Simulation summary

tetragonal Zr4FeNi [I422] by HSE => cell volume V 222.9 Å³, number of formula units Z 2
tetragonal Rh2NbSn [I4/mmm] by GGA-PBE => cell volume V (Z = 2) 131.4 Å³
Hf3Sn [Pm-3m] by r²SCAN => cell volume V (Z = 1) 86.12 Å³
In2SeS [Pmn21] by PET-OMat-S (machine-learned potential) => cell volume V 223.5 Å³, number of formula units Z 2
orthorhombic Sr2BeMnN4 [Cmc2_1] by r²SCAN => cell volume V 423.7 Å³, number of formula units Z 4, volume per atom 13.24 Å³
olivine lithium magnesium phosphate by PET-OMat-S (machine-learned potential) => cell volume V 289.0 Å³, number of formula units Z 4
orthorhombic Ba2YInTe5 [Cmc2_1] by r²SCAN => cell volume V 1339 Å³, number of formula units Z 4
tetragonal Zr2NiIn8 [P4/mmm] by r²SCAN => cell volume V (11 atoms) 236.7 Å³, volume per atom 21.52 Å³